With r²SCAN, we obtain for AgZn3GaS5 (P1) (remark: signs depend on the cell's orientation) a r23 of -0.19 pm/V, a r32 of 0.18 pm/V, a r42 of -0.17 pm/V, a r43 of 0.14 pm/V, a r61 of 0.08 pm/V and a r12 of 0.07 pm/V. Calculations on rocksalt LaS with LAK yield a C33 of 180 GPa, a C44 of 23.2 GPa and a C66 of 23.2 GPa.